r2SCAN run on indium(I) fluoride, nanosheet finished: mean in-plane Young's modulus of the sheet = 17.67 N/m
PET-OMAD-S (machine-learned potential) run on indium(II) selenide, nanosheet finished: mean in-plane Young's modulus of the sheet = 45.46 N/m